Computed values

* monoclinic CdCl4LiRb in P21/m: r²SCAN+rVV10 shifted to the HSE06 gap long-wavelength refractive index 1.72, electronic contribution to the dielectric constant 2.94, index of refraction n for 589 nm light 1.74, optical anisotropy Δn in the long-wavelength limit 0.040, Δn(589 nm) 0.042, reciprocal dispersive power 40
* tetragonal Hf2NiRu in P4/mmm: r²SCAN V/N 16.4 Å³ per atom